First-principles data

Zr6CSb (#148) (keeping the Ti6CSb lattice) was studied in HSE06, where its electronic density of states near the Fermi level (within about 0.2 eV) equals 0.600 states/eV per atom. Within PBEsol, a film with its surfaces parallel to the (111) planes of In3Yb (approx. thickness 8 Å, Sn instead of the outermost In) (remark: doubtful) is found to have an electronic density of states near the Fermi level (within about 0.2 eV) of 0.219 states/eV per atom. Within r²SCAN+SOC, SnCu2Te3 (#44) (+1% isotropic strain within the (010) plane) is found to have an electronic density of states near the Fermi level (within about 0.2 eV) of 0.100 states/eV per atom, an energy difference ΔE with respect to the unstrained lattice of 1.709 meV/atom and an average in-plane stress (σ_xx + σ_yy)/2 (tensile > 0) of 0.929 GPa. cesium hexabromotungstate(V) (#166) was studied in r²SCAN, where its electronic density of states near the Fermi level (within about 0.2 eV) equals 1.309 states/eV per atom. Within WC, GaHgTe2 (#140) is found to have an electronic density of states near the Fermi level (within about 0.2 eV) of 0.534 states/eV per atom. Within OFR2, Mg5Ni (P4/mmm) is found to have an electronic density of states near the Fermi level (within about 0.2 eV) of 0.416 states/eV per atom. Hf5BiN4 (#12) (keeping the ScHf5N4 lattice) was studied in r²SCAN, where its electronic density of states near the Fermi level (within about 0.2 eV) equals 0.496 states/eV per atom. Within optB88-vdW, Y2ScAl6 (P6/mmm) is found to have an electronic density of states near the Fermi level (within about 0.2 eV) of 0.391 states/eV per atom. RhPdAs (F-43m) was studied in HSEsol+SOC, where its electronic density of states near the Fermi level (within about 0.2 eV) equals 0.398 states/eV per atom and its mean Fermi velocity ⟨v_F⟩ equals 5.671 10⁵ m/s. The (110) facet of GaZn2Ag8 (#12) (7.8 Å slab) was studied in r²SCAN, where its electronic density of states near the Fermi level (within about 0.2 eV) equals 0.276 states/eV per atom. Zn2CuTa (#99) was studied in vdW-DF2, where its electronic density of states near the Fermi level (within about 0.2 eV) equals 0.411 states/eV per atom and its mean Fermi velocity ⟨v_F⟩ equals 6.178 10⁵ m/s. Within PBEsol, ZnAgAu2 (#12) is found to have an electronic density of states near the Fermi level (within about 0.2 eV) of 0.280 states/eV per atom, a mean Fermi velocity ⟨v_F⟩ of 10.56 10⁵ m/s, a Hill-averaged shear modulus G_H of 29.58 GPa, a VRH-averaged elastic modulus E of 82.96 GPa, an intraband plasma frequency ω_p (isotropic average) of 7.833 eV and an orientation-averaged ρλ product of 9.650 10⁻¹⁶ Ω m². Measurements on SrRuO3 (perovskite, Pnma) find an ordered moment of 1.4 μB (for Ru, neutron diffraction). tetragonal perovskite SRO (#140) was studied in PBEsol, where its electronic density of states near the Fermi level (within about 0.2 eV) equals 0.535 states/eV per atom, its spin polarization near E_F equals -21.09 % and its maximum spin magnetic moment on a single atom equals 0.863 μB. FeRu2LaO6 (#146) (+1.2% isotropic strain within the (0001) plane) was studied in r²SCAN, where its electronic density of states near the Fermi level (within about 0.2 eV) equals 0.413 states/eV per atom, its spin polarization near E_F equals -99.62 %, its maximum spin magnetic moment on a single atom equals 3.913 μB, its energy difference ΔE with respect to the unstrained lattice equals 2.447 meV/atom and its average in-plane stress (σ_xx + σ_yy)/2 (tensile > 0) equals 2.896 GPa. Within r²SCAN+SOC, InZnSc2 (#123) (+2.25% shear deformation between [100] and [001]) is found to have an electronic density of states near the Fermi level (within about 0.2 eV) of 0.673 states/eV per atom, a mean Fermi velocity ⟨v_F⟩ of 3.140 10⁵ m/s, an energy difference ΔE with respect to the unstrained lattice of 2.388 meV/atom and a shear stress of 1.666 GPa. Within HSE06, Ti2ZrYP2 (#107) is found to have an electronic density of states near the Fermi level (within about 0.2 eV) of 0.505 states/eV per atom.